* K₃TaPo₄ (I4̄3m): r2SCAN+rVV10 shifted to the HSE06 gap refractive index in the long-wavelength limit 2.59, electronic contribution to the dielectric constant 6.72, real refractive index (589 nm) 3.08, photon energy hν at the 1 per micron onset of direct absorption 1.55 eV, theoretical E_onset − Eg 0.00 eV, photon energy hν at the 10 per micron onset of direct absorption 2.04 eV
* NaLiCdTe₂ (P3m1): r2SCAN+rVV10 shifted to the HSE06 gap refractive index in the long-wavelength limit 2.47, electronic contribution to the dielectric constant 6.09, real refractive index (589 nm) 2.74, long-wavelength birefringence 0.041, birefringence at 589 nm 0.056, photon energy hν at the 1 per micron onset of direct absorption 1.94 eV
* AgNi(SO4)2 (C2/m): r2SCAN+U shifted to the HSE06 gap refractive index in the long-wavelength limit 2.11, electronic contribution to the dielectric constant 4.45, real refractive index (589 nm) 2.05, long-wavelength birefringence 0.386, birefringence at 589 nm 1.203, photon energy hν at the 1 per micron onset of direct absorption 1.50 eV
* La2MgRuO6 (R-3): r2SCAN shifted to the HSE06 gap refractive index in the long-wavelength limit 2.37, electronic contribution to the dielectric constant 5.60, real refractive index (589 nm) 4.34, long-wavelength birefringence 0.023, birefringence at 589 nm 0.458, photon energy hν at the 1 per micron onset of direct absorption 2.09 eV